First-principles data

SrLa₂Te₄ (space group I4̄2d)
functional: AMSET without the carriers' screening of phonons (r2SCAN's bands fitted to HSE06's, with spin-orbit coupling)
share of polar phonons in the pure crystal's scattering of electrons at 600 K: 99 %
ratio of the best axis's peak power factor with electrons at 600 K by AMSET to the worst axis's at that doping: 1.5
peak power factor with electrons at 600 K by AMSET along the best axis: 15.8 μW/(cm K²)
conductivity with 10¹⁹ electrons per cm³ at 600 K by AMSET: 21 S/cm
mobility with 10¹⁹ electrons per cm³ at 600 K by AMSET: 13 cm²/(V s)